Computed values

GdHgMgPt (F-43m, cubic)
functional: GGA-PBE
unit cell volume (16 atoms): 343.0 Å³

CaIr2Zr2 (I4/mmm, tetragonal)
functional: r²SCAN
volume of the unit cell: 199.1 Å³
number of formula units Z: 2
volume per atom: 19.91 Å³